Computed values

According to r²SCAN, tetragonal Ta-Ru-Cu-Ni compound Ta$_2$Ru$_4$CuNi (P4/mmm) has a unit-cell volume of 111.2 Å³ and a number of atoms in the cell of 8. According to r²SCAN, monoclinic potassium sodium molybdenum oxide K$_3$NaMo$_2$O$_8$ (C2/c) has a unit-cell volume of 948.6 Å³ and a number of atoms in the cell of 56. At the r²SCAN level, cubic Na-Sr-Hg-Bi compound NaSrHgBi (F-43m) shows a unit-cell volume (16 atoms) of 492.1 Å³. At the PET-MAD-S 1.6 (machine-learned potential) level, trigonal Al1 Ga5 P3 Sb3 (P3m1) shows a unit-cell volume of 293.0 Å³ and a number of formula units Z of 1. According to PET-OMAD-S (machine-learned potential), chalcopyrite lithium gallium ditelluride (I-42d) has a unit-cell volume (16 atoms) of 468.8 Å³ and a volume per atom of 29.30 Å³. At the GFN1-xTB (tight binding) level, MoSSe (Cm) (remark: doubtful: it relaxed to a cell whose proportions differ from the given one's by over 8%) shows a unit-cell volume of 226.1 Å³, a number of atoms in the cell of 12 and a volume per atom of 18.84 Å³. According to r²SCAN, orthorhombic La-Pt-Cu compound La$_2$PtCu$_3$ (Fmmm) has a unit-cell volume of 1012 Å³ and a number of atoms in the cell of 48. According to HSE12+SOC, rhombohedral Mg2 N1 Sb1 (R-3m) has a unit-cell volume (hexagonal axes, Z = 3) of 197.9 Å³. According to PET-OMat-S (machine-learned potential), TaNbO5 (Pmm2) has a unit-cell volume (Z = 2) of 201.7 Å³ and a volume per atom of 14.40 Å³. At the MACE-MPA-0 (machine-learned potential) level, GeSiO4 (I-4) shows a unit-cell volume of 195.2 Å³ and a number of formula units Z of 2. According to LAK, hexagonal hafnium telluride HfTe (P-6m2) has a unit-cell volume of 48.18 Å³ and a number of atoms in the cell of 2. According to r²SCAN, trigonal lutetium scandium gold germanide LuScAu$_2$Ge$_2$ (P3m1) has a unit-cell volume (Z = 1) of 115.8 Å³ and a volume per atom of 19.30 Å³. At the r²SCAN level, tetragonal Ag-In-Sn compound AgInSn$_2$ (P4/mmm) shows a unit-cell volume of 97.39 Å³ and a number of atoms in the cell of 4. According to vdW-DF2, rock-salt muriate of potash has a unit-cell volume of 255.6 Å³, a number of formula units Z of 4 and a volume per atom of 31.95 Å³. According to r²SCAN, trigonal Ho2 O2 Se1 (P-3m1) has a unit-cell volume (Z = 1) of 84.70 Å³. At the PET-OMat-S (machine-learned potential) level, trigonal sodium lithium indium telluride NaLiIn$_2$Te$_2$ (P-3m1) shows a unit-cell volume (6 atoms) of 178.4 Å³. At the GGA-PBEsol level, monoclinic magnesium titanium nitride MgTi$_2$N (C2/m) shows a unit-cell volume of 115.1 Å³ and a number of formula units Z of 2. At the Stillinger-Weber (force field) level, cubic HgTe (mercury(II) telluride) (F-43m) shows a unit-cell volume of 269.6 Å³, a number of atoms in the cell of 8 and a volume per atom of 33.70 Å³. According to SevenNet-l3i5+D3(BJ) (machine-learned potential), tetragonal calcium titanium tin oxide Ca$_2$TiSnO$_6$ (I4/m) has a unit-cell volume of 239.9 Å³, a number of formula units Z of 2 and a volume per atom of 12.00 Å³. At the SOGGA level, C40 vanadium disilicide shows a unit-cell volume (Z = 3) of 111.1 Å³. According to r²SCAN+SOC, hexagonal molybdenum tin nitride Mo$_2$SnN (P6$_3$/mmc) has a unit-cell volume of 118.7 Å³ and a number of formula units Z of 2. According to GGA-PBEsol, rhombohedral scandium thallium indium chloride ScTl$_2$InCl$_6$ (R3) has a unit-cell volume (hexagonal axes, Z = 3) of 915.0 Å³. According to revPBE, InScN2 (P-4m2) has a unit-cell volume of 62.96 Å³, a number of formula units Z of 1 and a volume per atom of 15.74 Å³. At the PET-MAD-S 1.6 (machine-learned potential) level, rhombohedral gallium aluminum arsenide GaAl$_6$As$_7$ (R3m) shows a unit-cell volume (hexagonal axes) of 962.0 Å³, a number of atoms in the cell of 42 and a volume per atom of 22.90 Å³.